Experiment gives Fe2GeO4 (Fd-3m) an optical gap of 2.3 eV (spinel, single crystal, approximate, optical absorption edge).
Q: What does r2SCAN0 give for brunogeierite (iron(II) orthogermanate)?
A: The calculated lowest direct bandgap is 3.34 eV.

Task: estimate the DFT (r2SCAN) result for La2AgAl4Si3 (No. 115).
Answer: g(E_F) 0.37 per eV per atom

Q: What does DFT (r2SCAN) give for the Sc2Pt3Si2 (201) surface (No. 55) (outermost layer Si, subsurface Sc)?
A: The average surface stress (f_xx + f_yy)/2 (positive in tension) is 1.7 N/m.

Q: What does HSE06 + SOC give for holes in LuOBr (P4/nmm)?
A: The S (600 K, doping 1e+18 cm⁻³) is 680 μV K⁻¹, the S (600 K, doping 1e+19 cm⁻³) is 483 μV K⁻¹, the S (600 K, doping 1e+20 cm⁻³) is 291 μV K⁻¹ and the S (600 K, doping 1e+21 cm⁻³) is 126 μV K⁻¹.

Q: What does DFT (r2SCAN) give for KTi6S8 (No. 147)?
A: The volume per atom is 18 A^3/atom.

Q: What does DFT (r2SCAN) give for CaBi2InO6 (R3)?
A: The energy above the convex hull is 76 meV atom⁻¹, the atomization energy per atom is 4.33 eV atom⁻¹, the calculated density is 7.51 g cm⁻³ and the formation energy with SOC is -1.625 eV atom⁻¹.

Q: What does DFT (r2SCAN) give for La12Al5Sn (No. 71)?
A: The n(Sn 5s) per atom summed over filled states is 1.4, the occupied Sn 5s band center relative to the Fermi level is -7.05 eV, the n(Sn 5p) per atom summed over filled states is 3.1 and the occupied Sn 5p band center relative to the Fermi level is -1.73 eV.

Task: estimate the DFT (r2SCAN) result for Y3Rh2Al9 (No. 71).
Answer: closest Rh–Al contact distance 2.55 Å, NN Al–Al separation 2.57 Å, closest Y–Rh contact distance 3.05 Å and closest Y–Al contact distance 3.11 Å

Task: estimate the DFT (r2SCAN) result for AgPdSe4 (No. 10).
Answer: formation energy -0.2 eV atom⁻¹

Task: estimate the DFT (r2SCAN) result for YCu4ZnGa2 (R-3m).
Answer: bulk modulus K 105 GPa

Q: What does r2SCAN+rVV10 give for the polar orthorhombic hafnia-type ZrO2 (210)–Ir (001) interface (remark: this method failed a lab check: a work of adhesion's change between two substrates)?
A: The separation work is 1.81 J m⁻², the effective work of adhesion min(W_sep, 2γ_metal) is 1.81 J m⁻² and the contact angle is 119 °.

Q: What does hybrid DFT (HSE06) give for Ti3NiN (No. 63)?
A: The electronic density of states near the Fermi level (within about 0.2 eV) is 0.406 states/eV per atom.

Task: estimate the r2SCAN + SOC result for conduction electrons in MgHg2Cd2Te5 (No. 119) (remark: The undoped crystal's own electrons and holes change the coefficient by 10 μV/K or more up to 10¹⁸ per cm³ at 900 K, and the second set's often at heavier doping and lower temperature too. Those values hang on the gap, and on giving electrons and holes the same relaxation time. r2SCAN usually makes a gap too narrow. HSE06 gives these bands a gap of 0.77 eV).
Answer: S (600 K, doping 1e+18 cm⁻³) -256 μV K⁻¹ and S (600 K, doping 1e+19 cm⁻³) -107 μV K⁻¹

Q: What does DFT (r2SCAN) give for Ni3Al2 (P63/mmc)?
A: The formation energy is -0.5 eV atom⁻¹.

Task: estimate the DFT (r2SCAN) result for VMoPt4 (No. 47).
Answer: electric field gradient V_zz at V 3.35 ×10²¹ V/m², asymmetry parameter η of the V EFG tensor 0.27, abs(C_Q) for V 4.21 MHz, position of the highest-frequency peak in the vanadium NQR spectrum 0.895 MHz and electric field gradient V_zz at Mo -2.59 ×10²¹ V/m²

Task: estimate the DFT (r2SCAN) result for YMo2Al4 (I4/mmm).
Answer: reflectance at a wavelength of 450 nm 46 %, reflectance at a wavelength of 550 nm 46 %, reflectance at a wavelength of 633 nm 53 % and reflectance at a wavelength of 650 nm 54 %